Simulation summary

compound, space group, system, method, remark, number of unpaired electrons (q = +1), number of unpaired electrons (q = 0)
rhombohedral ordered Mg0.5Hg0.5O, "R-3m, no. 166", aluminum at the magnesium position (Al_{Mg}), r²SCAN with HSE06 band edges, further charges may be stable, 0.00, 1